Simulation summary

* CoFe₂Cr [P4/mmm, tetragonal]: DFT (r2SCAN) E_hull 224 meV per atom, cohesive energy Ec 4.29 eV/atom, density of states at the Fermi level 0.63 per eV per atom, bare Sommerfeld coefficient 5.92 mJ/(mol K²), volumetric mass density 7.89 g/cm³
* IrSrKO₃ [C2/m, monoclinic]: DFT (r2SCAN) E_hull 42 meV per atom, cohesive energy Ec 4.82 eV/atom, density of states at the Fermi level 0.20 per eV per atom, bare Sommerfeld coefficient 2.88 mJ/(mol K²), volumetric mass density 6.25 g/cm³, formation energy with SOC -1.778 eV/atom